Calculated properties

HfZr4C4N(110) slab (I4/mmm, tetragonal), thickness t = 7.0 Å by PBEsol => surface energy σ 1.79 J/m^2
Ba3Lu4O9(11-26) slab (R3, rhombohedral) by r²SCAN+rVV10 => surface energy σ 1.36 J/m^2
Nb3MoCN2(100) slab (Immm, orthorhombic), thickness t = 6.5 Å by WC (remark: doubtful: it includes the strain energy of another functional's geometry) => surface energy σ 2.05 J/m^2
Mn3Pd(211) slab (P-4m2, tetragonal) by r²SCAN => surface energy σ 1.79 J/m^2
LiMg4Cd2Ga(110) slab (I4/mcm, tetragonal) by r²SCAN => surface energy σ 0.69 J/m^2
VW(100) slab (Cmmm, orthorhombic), thickness t = 13.8 Å by r²SCAN+D3(BJ)-ATM (remark: doubtful: it includes the strain energy of another functional's geometry) => surface energy σ 3.82 J/m^2
Ni2Cu13(001) slab (P-1, triclinic), thickness t = 13.9 Å by r²SCAN => surface energy σ 2.24 J/m^2
Mg3Ni2Mn3O8(201) slab (C222, orthorhombic) by r²SCAN+U => surface energy σ 1.83 J/m^2